Compound; Symmetry; Functional; Result; measured
Tl3PS4; Pnma; r2SCAN+rVV10; "calculated minimum direct energy gap 2.20 eV; calculated E_gap with SO coupling 2.03 eV"; band gap 2.0 eV (from S K emission and absorption edges, error 0.2 eV, X-ray emission and absorption), band gap 2.2 eV (from P K emission and absorption edges, error 0.3 eV, X-ray emission and absorption)
PuBa₂CsO₅; Immm; r²SCAN; calculated minimum direct energy gap 1.17 eV; -
2H-NiBaO₃; -; r2SCAN+U; calculated minimum direct energy gap 2.00 eV; -
NaH; Fm-3m; HSE06+D3; calculated minimum direct energy gap 6.04 eV; -
C₁₂H₁₇BrO₂; P-1; r2SCAN+rVV10; calculated minimum direct energy gap 3.11 eV; -
N₃H₁₂FeP₂O₆F₄; P2₁/m; HSE06; calculated minimum direct energy gap 4.24 eV; -
CrInCl₆; C2; HSE06; calculated minimum direct energy gap 4.34 eV; -
AlMgAsSe; R3m; r2SCAN+rVV10; calculated minimum direct energy gap 2.25 eV; -